Simulation summary

When MoYB4 (Pbam, orthorhombic) (at 300 K) is calculated with r²SCAN, the Λ_median of heat-carrying phonons is 210 nm, the median group velocity of heat-carrying phonons is 5.0 km/s and the median relaxation time τ of the heat carriers is 46 ps. When interstitial S in rock-salt SrS (Fm-3m) is calculated with DD-RSH-CAM, the trap level E_t − E_v (+1/+2) is 0.52 eV, the trap depth E_c − E_t (+1/+2) is 3.75 eV, the trap level E_t − E_v (0/+1) is 0.68 eV, the trap depth E_c − E_t (0/+1) is 3.59 eV, the trap level E_t − E_v (−2/0) is 3.94 eV and the trap depth E_c − E_t (−2/0) is 0.33 eV. When a (112)-oriented surface of NiCoSi (C2/m, monoclinic) is calculated with r²SCAN, the E_vac − E_F is 4.70 eV. When CuCd2GaSe4 (I-42m) is calculated with r2SCAN+rVV10 and r2SCAN, the k²_max (thickness-shear mode) is 1.8 %, the thin-film piezo coefficient e31f (max.) is 0.24 C/m2 and the maximum harvesting FOM (e_31,f)²/(ε_0ε_r) is 0.6 GPa. We ran r2SCAN+rVV10 on C9H18Cu2N7 (P-1, triclinic) and found that its V/N is 9.1 Å³ per atom. We ran r²SCAN on MnCuAl2 (P4/mmm) and found that its average Bader volume per Mn atom is 15.6 Å^3, its average Bader volume per Cu atom is 17.6 Å^3 and its average Bader volume per Al atom is 10.1 Å^3. We ran HSE06 with spin–orbit coupling on AsSe2 (C2, monoclinic) and found that its Seebeck coefficient at zero doping and 900 K with 1/τ(E) ∝ DOS(E) is 454 μV/K. We ran r²SCAN on CuCsP2S6 (I4/mcm, tetragonal) (no spin) and found that its ΔH_f is -0.49 eV/atom.